First-principles data

| formula | space group | functional | remark | result |
|---|---|---|---|---|
| HfCrC2 | P4/mmm | DFT-PBEsol | not the ground state | net moment per formula unit 1.54 μB |
| Li2CrAs2 | I-42d | DFT-PBE | - | net moment 2.0 μB/formula unit |
| GaO | Pbca | r2SCAN+rVV10 | - | M_tot 0.00 μB per formula unit |
| Ti7Sb | Pm-3 | DFT-PBE | - | total magnetic moment per formula unit 0.00 μB |
| LiAgMnS2 | Fdd2 | BEEF-vdW | - | total spin moment 0.00 μB per formula unit |
| LaMgTl | P-62m | DFT-r2SCAN | - | total magnetic moment 0.00 μB per formula unit |
| Ga3WN5 | P2_1 | DFT-r2SCAN | - | net moment 0.00 μB/formula unit |
| KLiBa7Al12O24Te | R3m | DFT-r2SCAN | - | magnetic moment 0.00 μB per formula unit |
| Tm2V61C60H3 | C2/m | DFT-r2SCAN | 4f moments left out | M_tot 0.00 μB per formula unit |
| Cd(OH)2 | Fdd2 | r2SCAN+D4 | - | net magnetic moment 0.00 μB per formula unit |
| Zn2HfGeO6 | R3 | DFT-r2SCAN | - | net moment per formula unit 0.00 μB |
| CdZn7Se8 | F-43m | DFT-HSE06 | - | total magnetic moment per formula unit 0.00 μB |